GaAl3N4 [Cm], Fe on Ga's site; HSE06; transition level above valence band (+1/0): 0.35 eV; transition level below conduction band (+1/0): 4.54 eV; transition level above valence band (0/-1): 3.27 eV; transition level below conduction band (0/-1): 1.62 eV
amorphous Zr2Al2O7, O-site N, mean across sites; r2SCAN (remark: the same calculation in HSE06 failed its lab check; a learned potential made the glass); transition level above valence band (+1/0): 1.44 eV; transition level above valence band (0/-1): 1.13 eV; transition level above valence band (+1/-1): 1.29 eV
AgHg2AlS4 [I-42m], Al vacancy; HSE06 (remark: further charges may be stable); transition level above valence band (+3/+1): 0.87 eV; transition level below conduction band (+3/+1): 0.70 eV; transition level above valence band (+1/-1): 1.02 eV; transition level below conduction band (+1/-1): 0.54 eV; transition level above valence band (-1/-3): 1.49 eV; transition level below conduction band (-1/-3): 0.08 eV
amorphous La2O3, La-site Yb, mean across sites; HSE06 (remark: this method failed its lab check; a learned potential made the glass); transition level above valence band (+1/0): 0.63 eV; transition level below conduction band (+1/0): 4.13 eV; transition level above valence band (0/-1): 4.05 eV; transition level below conduction band (0/-1): 0.71 eV